Calculated properties

AgZn2GaS4 (No. 5) by r2SCAN → cell volume per atom 20.5 Å³ per atom
SbB2O4F (No. 145), hole transport by HSE06 + spin-orbit coupling → max. power factor/τ (T = 300 K) 13 ×10¹⁰ W/(m K² s), max. power factor/τ (T = 600 K) 23 ×10¹⁰ W/(m K² s), max. power factor/τ (T = 900 K) 27 ×10¹⁰ W/(m K² s)
Y4ScPd5 (No. 123) by r2SCAN → average volume of yttrium atoms by Bader partitioning 15.4 Å^3, average volume of scandium atoms by Bader partitioning 11.3 Å^3, average volume of palladium atoms by Bader partitioning 26.8 Å^3
GdP5 (No. 11) by r2SCAN (remark: may be too low, without LO-TO splitting) → phonon cutoff frequency 504 cm-1
Ba4CrNb3O12 (No. 229) by r2SCAN+U → average net Bader charge per Ba atom 1.57 e, average net Bader charge per Cr atom 1.86 e, average net Bader charge per Nb atom 2.59 e, average net Bader charge per O atom -1.33 e
BaHf(BO3)2 (No. 167), conduction electrons by r2SCAN + spin-orbit coupling → max. power factor/τ (T = 300 K) 4.9 ×10¹⁰ W/(m K² s), max. power factor/τ (T = 600 K) 12 ×10¹⁰ W/(m K² s), max. power factor/τ (T = 900 K) 19 ×10¹⁰ W/(m K² s)
Sr2Pd2Ag (No. 71) by HSE06 → cell volume per atom 25.0 Å³ per atom
K2LiF3 (No. 15) by mBJ → average electron effective mass 0.72 m_e
Ta2CrPt9 (No. 123) by r2SCAN → Cr spin moment magnitude (with SOC) 3.60 μB, total m_s (with SOC) 4.23 μB per formula unit
BaRh2Ge4S6 (Pbca) by r2SCAN → average volume of barium atoms by Bader partitioning 25.9 Å^3, average volume of rhodium atoms by Bader partitioning 16.8 Å^3, average volume of germanium atoms by Bader partitioning 14.7 Å^3, average volume of sulfur atoms by Bader partitioning 23.7 Å^3
BaB2S4 (No. 9), conduction electrons by HSE06 + spin-orbit coupling → max. power factor/τ (T = 300 K) 7.7 ×10¹⁰ W/(m K² s), max. power factor/τ (T = 600 K) 15 ×10¹⁰ W/(m K² s), max. power factor/τ (T = 900 K) 20 ×10¹⁰ W/(m K² s)
TlFeOsO6 (No. 149) by r2SCAN+U → L* 61, colour parameter a* 2, b* coordinate in CIELAB colour space 3, CIELAB chroma C* 3
K3NaAu2As2 (Pm) by LDA → calculated energy band gap 0.67 eV
Cd3Ga2 (No. 164) by PBEsol → calculated energy band gap 0.00 eV
Fe2V3Sb(PO4)6 (P1) by r2SCAN+U → E(VB) − E(VB−1) in the spin channel of the valence-band maximum 0.13 eV, separation of the valence-band edges of the two spin channels 0.08 eV
BaSn2O3 (No. 15), vacancy on the O sublattice (VO), on the 4e position, fractional coordinates 0, 0.63, 0.25 by r2SCAN with HSE06 band edges (remark: further charges may be stable) → transition level ε(2+/+) measured from the VBM 0.18 eV, transition level ε(2+/+) measured down from the CBM 1.54 eV, transition level ε(+/0) measured from the VBM 0.57 eV, transition level ε(+/0) measured down from the CBM 1.16 eV